compound & symmetry & method & result \\
\hline
Mg4ZnO5 & I4/mmm, no. 139 & r2SCAN meta-GGA & cell volume V (20 atoms) 187.0 Å³ \\
SrPb & Cmcm, no. 63 & WC & cell volume V (8 atoms) 283.9 Å³ \\
RhAu2Zn5 & Fmmm, no. 69 & GGA-PBEsol & volume of the conventional unit cell 460.7 Å³; number of formula units Z 4; volume per atom 14.40 Å³ \\
Cs3NaTe4 & Immm & r2SCAN+D3(BJ) & volume of the unit cell (16 atoms) 775.4 Å³; volume per atom 48.46 Å³ \\
PtAl3 & P6_3/mmc, no. 194 & GGA-PBEsol & unit cell volume 126.3 Å³; number of atoms in the cell 8; volume per atom 15.79 Å³ \\
double perovskite Cs2BiCuCl6 & - & r2SCAN+rVV10 & cell volume V (40 atoms) 1128 Å³ \\
NiFeO3 & R32, no. 155 & GGA-PBE & volume of the unit cell (hexagonal axes) 280.5 Å³; number of formula units Z 6; volume per atom 9.351 Å³ \\
LaCoIn4 & Cmcm, no. 63 & SG4 & unit-cell volume 532.2 Å³; number of formula units Z 4 \\